Simulation summary

With r2SCANh, we obtain for CuB₄S₂ [F23] a unit cell volume of 2199 Å³ and a number of formula units Z of 24.
Calculations on CaWMnP₂ (calcium tungsten manganese phosphide) [I4̄m2] with r²SCAN (remark: doubtful: it relaxed to a cell whose proportions differ from the given one's by over 8%) yield a unit cell volume (Z = 2) of 178.3 Å³.
With SevenNet-l3i5 (machine-learned potential), we obtain for VFeCoGe (vanadium iron cobalt germanide) [F4̄3m] a unit cell volume (16 atoms) of 191.0 Å³ and a volume per atom of 11.94 Å³.
Calculations on Sn₆S₅ (tin sulfide) [C2/m] with CHGNet 0.3.0 (machine-learned potential) (remark: doubtful: it relaxed to a cell whose proportions differ from the given one's by over 8%) yield a unit cell volume of 572.7 Å³, a number of formula units Z of 2 and a volume per atom of 26.03 Å³.